Q: What does r2SCAN+U give for La2MgMnO6 [R-3]?
A: The nearest neighbours (Mn–O) is 1.90 Å, the nearest neighbours (Mg–O) is 2.04 Å and the nearest neighbours (La–O) is 2.44 Å.

Task: estimate the r2SCAN result for Cu₃NiLa₂ [Pmm2].
Answer: nearest neighbours (Ni–Cu) 2.43 Å, nearest neighbours (Cu–Cu) 2.45 Å, nearest neighbours (La–Ni) 3.04 Å and nearest neighbours (La–Cu) 3.06 Å

Q: What does r2SCAN give for Ga₄Pt₂SrBa [Amm2]?
A: The nearest neighbours (Pt–Ga) is 2.57 Å, the nearest neighbours (Ba–Pt) is 3.17 Å and the nearest neighbours (Sr–Pt) is 3.17 Å.

Task: estimate the r2SCAN result for NbBiSrO₆ [P-31c].
Answer: nearest neighbours (Nb–O) 2.00 Å, nearest neighbours (Bi–O) 2.10 Å and nearest neighbours (Sr–O) 2.57 Å

Task: estimate the r2SCAN+rVV10 result for Cs2ZnPdCl6 [I4/mmm].
Answer: nearest neighbours (Zn–Cl) 2.18 Å, nearest neighbours (Pd–Cl) 2.33 Å and nearest neighbours (Cs–Cl) 3.59 Å

Task: estimate the r2SCAN+rVV10 result for Sc₂MgBr₆ [C2/m].
Answer: nearest neighbours (Mg–Br) 2.65 Å and nearest neighbours (Sc–Br) 2.71 Å

Q: What does r2SCAN+rVV10 give for AcNaSiSe₄ [P2₁/m]?
A: The nearest neighbours (Si–Se) is 2.23 Å, the nearest neighbours (Na–Se) is 3.07 Å and the nearest neighbours (Ac–Se) is 3.08 Å.

Task: estimate the r2SCAN+U result for MnBiSbO₆ [P-31c].
Answer: nearest neighbours (Mn–O) 1.91 Å, nearest neighbours (Sb–O) 1.98 Å and nearest neighbours (Bi–O) 2.38 Å

Task: estimate the r2SCAN+rVV10 result for NiSr₂Sb₂ [C2/m].
Answer: nearest neighbours (Ni–Sb) 2.46 Å and nearest neighbours (Sr–Sb) 3.34 Å

Q: What does r2SCAN give for AuSc₄CSb [Cmcm]?
A: The nearest neighbours (Sc–C) is 2.23 Å, the nearest neighbours (Sc–Au) is 2.78 Å and the nearest neighbours (Sc–Sb) is 2.89 Å.

Q: What does r2SCAN+rVV10 give for WVTe₄ [Cm]?
A: The nearest neighbours (V–Te) is 2.67 Å and the nearest neighbours (W–Te) is 2.68 Å.

Task: estimate the r2SCAN result for Tl2CaO4 [Cmcm].
Answer: nearest neighbours (Tl–O) 2.15 Å and nearest neighbours (Ca–O) 2.33 Å

Q: What does r2SCAN give for IrNi₂CoSc₄ [R-3m]?
A: The nearest neighbours (Sc–Co) is 2.73 Å, the nearest neighbours (Sc–Ni) is 2.74 Å and the nearest neighbours (Sc–Ir) is 2.76 Å.

Q: What does r2SCAN+U give for RuCuAc₂O₆ [I4/m]?
A: The nearest neighbours (Ru–O) is 1.94 Å, the nearest neighbours (Cu–O) is 2.02 Å and the nearest neighbours (Ac–O) is 2.59 Å.

Task: estimate the r2SCAN+U result for RbCrPuO6 [P21].
Answer: nearest neighbours (Cr–O) 1.63 Å, nearest neighbours (Pu–O) 1.78 Å and nearest neighbours (Rb–O) 2.78 Å

Task: estimate the r2SCAN result for In₄Y₃La [Pmma].
Answer: nearest neighbours (Y–In) 3.24 Å and nearest neighbours (La–In) 3.36 Å

Task: estimate the r2SCAN+rVV10 result for Bi₂Sr₄N [Cmmm].
Answer: nearest neighbours (Sr–N) 2.51 Å and nearest neighbours (Sr–Bi) 3.49 Å

Q: What does r2SCAN give for Sc9In3O2 [P-3m1]?
A: The nearest neighbours (Sc–O) is 2.21 Å and the nearest neighbours (Sc–In) is 3.16 Å.

Task: estimate the r2SCAN+rVV10 result for C2H4F2O6Pb2S2 [C2/c].
Answer: nearest neighbours (H–C) 1.09 Å, nearest neighbours (O–S) 1.47 Å, nearest neighbours (Pb–O) 2.47 Å and nearest neighbours (Pb–F) 2.48 Å

Q: What does r2SCAN give for YSc2In [I-4m2]?
A: The nearest neighbours (Sc–In) is 3.27 Å and the nearest neighbours (Y–Sc) is 3.27 Å.

Task: estimate the r2SCAN+rVV10 result for Ba₃Sb₂ [R-3c].
Answer: nearest neighbours (Ba–Sb) 3.43 Å

Task: estimate the r2SCAN result for Al₇InN₈ [Cm].
Answer: nearest neighbours (Al–N) 1.86 Å and nearest neighbours (In–N) 2.08 Å

Q: What does r2SCAN give for AgSe [P-1]?
A: The nearest neighbours (Se–Se) is 2.45 Å and the nearest neighbours (Ag–Se) is 2.54 Å.

Task: estimate the r2SCAN result for CsLaFe4P4 [P4/mmm].
Answer: nearest neighbours (Fe–P) 2.27 Å, nearest neighbours (La–P) 3.17 Å and nearest neighbours (Cs–P) 3.67 Å